Computed values

| Compound | Symmetry | Theory | Remark | Total spin moment per formula unit [μB] |
|---|---|---|---|---|
| Pt3GeSe5 | Pnma | r2SCAN+rVV10 | - | 0.00 |
| Sr₂Hf₃O₈ | C2/m | hybrid DFT (HSE06) | - | 0.00 |
| YbB₁₂ | Fm3̄m | DFT (LDA) | - | 0.00 |
| Co₃Ni₄Cu₃ | P3m1 | AM05 | another spin order may be lower | 6.81 |
| RhTa3S6 | P6322 | r2SCAN+rVV10 | - | 0.00 |
| IrS2 | Pa-3 | DFT (r2SCAN) | the magnetic order is undecided | 0.67 |
| TlBiO₃ | Pna2₁ | rev-vdW-DF2 | - | 0.00 |
| HfSb2O6 | P3 | DFT (r2SCAN) | - | 0.00 |